Q: What does r²SCAN give for HgAsO3 in P-31m?
A: The self-trapped hole level depth is 0.99 eV, the energy gain upon hole self-trapping is 0.29 eV and the depth of the self-trapped hole level on O is 0.00 eV.